formula  symmetry  method  result
monoclinic C₁₇H₁₈O₄  Cc  r²SCAN+SOC  energy separation of the spin-split valence bands 0.00 meV; conduction band spin-splitting energy 0.00 meV
triclinic C₁₂H₁₂BF₂N₃O  P1̄  r²SCAN+SOC  energy separation of the spin-split valence bands 0.00 meV; valence-band spin-splitting coefficient α 0.00 eV Å; conduction band spin-splitting energy 0.00 meV; spin-splitting strength α in the conduction band 0.00 eV Å